[r2SCAN+rVV10] Al1 Ba2 Sb2 [Ibam]: rigidity modulus = 16.3 GPa, modulus of elasticity in tension = 42.3 GPa, Poisson ratio = 0.30, density ρ = 5.01 g/cm3, K = 34.5 GPa, universal anisotropy factor A_U = 1.1
[HSE06] As1 B3 Ga1 N3 [P3m1]: softest optical mode frequency at q = 0 (negative if unstable) = 114.9 cm^-1
[r2SCAN+U] MnGaAlO4 [Cmcm]: incompressibility = 149 GPa
[r2SCAN] C2 La1 Nb1 [Pnma]: volume = 16 A^3/atom
[r2SCAN+rVV10] Gd6IrI10 [P-1]: total magnetic moment per atom = 0.0 μB/atom
[r2SCAN] ZrS [P4/nmm], at 300 K: median mean free path of heat carriers = 12 nm, median group velocity v_g of the heat carriers = 2.9 km/s, median relaxation time τ of the heat carriers = 3.5 ps
[mTASK] F2 O3 Te2 [P-1], P_O center (site 3 of 3), 1 in 12: calculated largest spacing between adjacent energy levels near the Fermi level = 1.816 eV, calculated HOMO-LUMO gap = 1.816 eV
[r2SCAN+rVV10 with HSE06 band edges] AgAlTe2 [I-42d], Te vacancy, in the growth that favours it most: formation energy ΔE_f with the Fermi level at the center of the bandgap = 2.18 eV
[r2SCAN] Ni6 S14 Zr7 [P3]: rigidity modulus = 55 GPa, modulus of elasticity in tension = 141 GPa
[r2SCAN+U] Cs2 F4 O2 Pu1 [C2/m]: magnetisation μ_0M = 0.13 T
[r2SCAN shifted to the HSE06 gap] C6 Mn2 N6 Ru1 [P-31m]: refractive index at 589 nm (E ⊥ c) = 1.94, refractive index n in the crystallographic c direction at λ = 589 nm = 2.19
[HSE06+D3] Ca3MgTeSeBr4 [R3m]: calculated E_gap = 3.1 eV
[r2SCAN+rVV10] Ge1 Se1 Te1 [Immm]: density ρ = 5.15 g/cm3 [expt.: Ge1 Se1 Te1 (α): density = 5.6 g/cm³]
[r2SCAN] La4 Pd1 Pt1 [P4/mcc]: volume = 29 A^3/atom
[r2SCAN] Mn3 Ni1 Se6 [R-3] (remark: doubtful): total magnetic moment per atom = 0.9 μB/atom
[HSE06] Te4 Ti2 V1 [Cm]: calculated direct gap E_g^dir = 0.62 eV
[r2SCAN] K4 O21 Te2 U5 [P-1]: elastic constant C44 = 32.6 GPa, elastic constant C55 = 29.3 GPa, elastic constant C66 = 29.0 GPa, elastic constant C14 = 8.4 GPa, elastic constant C15 = 10.3 GPa, elastic constant C16 = -1.9 GPa
[r2SCAN+rVV10] C40H28CuN2O6 [P-1]: energy above hull (E_hull) = 229 meV atom⁻¹, cohesive energy = 5.36 eV/atom, density ρ = 1.58 g/cm3
[r2SCAN] wurtzite GaN [P63mc], Fe on Ga's site next to interstitial Be: ε(2+/1+) − E_v = 0.87 eV, ε(1+/0) − E_v = 2.23 eV
[r2SCAN] Sc6 Se1 Te2 [C2/m]: volume = 23 A^3/atom
[SevenNet-l3i5 (machine-learned potential)] Ca1 Fe1 Ge2 Ir1 [I-4m2]: softest optical mode frequency at q = 0 (negative if unstable) = 95.84 cm^-1
[r2SCAN] As1 Zn1 Zr2 [Amm2]: volume = 19 A^3/atom
[r2SCAN] Au1 C1 Hf3 [Pm-3m]: wavelength of the reflectance dip = 610 nm, reflectance R(λ_dip) = 40 %
[r2SCAN] BaSn2F6 [C2/c]: K/μ = 2.31, speed of sound (longitudinal) = 2.87 km/s, v_t = 1.50 km/s, average elastic wave velocity v_m = 1.68 km/s, characteristic Debye temperature Θ = 190 K, glass limit of κ_lat = 0.47 W/m-K
[r2SCAN] (111)-oriented Co1 Ga1 Ge2 Mg2 surface [P-4m2], no spin: γ_surf = 0.7 J m-2
[r2SCAN] Al2 Ga2 Sn1 [P4/mbm]: spectral width of the indefinite-permittivity range = 0.00 eV, mean interband ε″ (800–2500 nm) = 112
[r2SCAN] SrPb3S4 [R-3m], +0.5% uniaxial strain along [1-100]: softest optical mode frequency at q = 0 (negative if unstable) = 32.55 cm^-1
[r2SCAN+U shifted to the HSE06 gap] Cr3 Na3 O8 Ti1 [R-3m]: refractive index at 589 nm (E ⊥ c) = 2.08, refractive index n in the crystallographic c direction at λ = 589 nm = 1.87
[r2SCAN with HSE06 band edges] Mo3 O12 Y2 [Pba2], Ce_Y center, site 4c at 0.01 0.19 0, in the growth that favours it most: defect formation energy at the valence band maximum (q = +1) = -2.53 eV, defect formation energy at the valence band maximum (q = 0) = 0.17 eV, defect formation energy at the valence band maximum (q = -1) = 5.55 eV
[r2SCAN] Co1 Cr1 Ir2 [Cmcm]: ε′(633 nm) = -1.4, optical dielectric constant (imaginary part, 633 nm) = 51
[r2SCAN+rVV10] C5H12ClNO [P2_1/c]: O-site V_zz = -12.2 ×10²¹ V/m², oxygen electric field gradient (EFG) asymmetry parameter = 0.85, size of the O NMR quadrupolar coupling C_Q = 7.57 MHz, max. NQR freq. (O) = 2.05 MHz, N-site V_zz = -9.36 ×10²¹ V/m², nitrogen electric field gradient (EFG) asymmetry parameter = 0.19
[r2SCAN] Al1 B12 C2 [Cm]: energy above hull (E_hull) = 0.0 meV atom⁻¹, cohesive energy = 6.32 eV/atom, density ρ = 2.61 g/cm3